r²SCAN run on CaMgCdF6 [P42nm] finished: energy separation between the two highest valence bands = 0.00 eV
r2SCAN+rVV10 run on Rb2GeTeSe2 [C2/m] finished: energy separation between the two highest valence bands = 0.19 eV
r2SCAN+rVV10 run on C₇H₈N₂O₄S [P1̄, No. 2] finished: energy separation between the two highest valence bands = 0.07 eV
r2SCAN+rVV10 run on Sr₄Na₃CsCl₁₂ [Im3̄, No. 204] finished: energy separation between the two highest valence bands = 0.00 eV
r2SCAN+rVV10 run on C18H17IO3 [P21] finished: energy separation between the two highest valence bands = 0.54 eV
r²SCAN run on ZrCdBi₂O₆ [R3, No. 146] finished: energy separation between the two highest valence bands = 0.04 eV
r2SCAN+rVV10 run on LuCsP₂Se₇ [C2, No. 5] finished: energy separation between the two highest valence bands = 0.10 eV
r²SCAN run on InO₂H [P2₁3, No. 198] finished: energy separation between the two highest valence bands = 0.00 eV
r2SCAN+rVV10 run on Na₂FrPS₄ [I4̄2m, No. 121] finished: energy separation between the two highest valence bands = 0.00 eV
r²SCAN run on MgK₆O₄ [P6₃mc, No. 186] finished: energy separation between the two highest valence bands = 0.08 eV
r2SCAN+rVV10 run on Sr3S2I2 [C2/m] finished: energy separation between the two highest valence bands = 0.00 eV
r²SCAN run on TaCuO₃ [R3̄, No. 148] finished: energy separation between the two highest valence bands = 0.00 eV